Calculated properties

TaW₂Mo₈ (C2/m, No. 12) / r²SCAN / imaginary part of the interband dielectric function at 3 eV 24 / imaginary part of the interband dielectric function at 5 eV 23